Q: What does r2SCANh give for Li₂ScHfN₃ (R3m)?
A: The conventional cell volume (hexagonal axes) is 216.9 Å³ and the number of atoms in the cell is 21.

Task: estimate the r2SCAN result for Gd₁₂Al₁₆Si₃O₄₈ (R3).
Answer: conventional cell volume (hexagonal axes) 2664 Å³ and number of atoms in the cell 237